Simulation summary

HSE06 run on Ca-Ga-Zn compound Ca2Ga3Zn in Cm finished: unit cell volume = 255.9 Å³, number of atoms in the cell = 12
HSE06 run on Y3RuZn2 in P4/mmm finished: cell volume V = 131.6 Å³, number of atoms in the cell = 6
r²SCAN+rVV10 run on sodium zinc antimonide NaZn4Sb3 in P63/mmc finished: unit-cell volume = 390.2 Å³, number of atoms in the cell = 16
PET-OMAD-S (machine-learned potential) run on Au12Zn3Cu in Im-3m finished: unit-cell volume = 512.1 Å³, number of atoms in the cell = 32
r²SCAN+rVV10 run on NaCSO3F3 in R-3 finished: unit cell volume (hexagonal axes) = 729.0 Å³, number of formula units Z = 6
PBEsol run on V-Pb-Bi compound V46PbBi in P4/mmm finished: cell volume V (48 atoms) = 641.8 Å³
r²SCAN+rVV10 run on marcasite-type NaO2 finished: conventional cell volume (Z = 2) = 77.10 Å³
SCAN+rVV10 run on niobium selenide Nb2Se in P4/nmm finished: cell volume V (Z = 2) = 113.3 Å³
r2SCAN run on Fe-Co-Pt compound Fe2CoPt in P4/mmm finished: volume of the unit cell (8 atoms) = 101.6 Å³
rigid-ion Morse (force field) run on orthorhombic SrSnO3 in Pnma finished: unit-cell volume = 267.2 Å³, number of formula units Z = 4, volume per atom = 13.36 Å³
PBE run on YOS in I4/mmm finished: unit-cell volume = 216.2 Å³, number of atoms in the cell = 12, volume per atom = 18.02 Å³
r2SCAN run on strontium aluminum oxide Sr2AlO4 in I4/mmm finished: unit-cell volume (Z = 2) = 180.0 Å³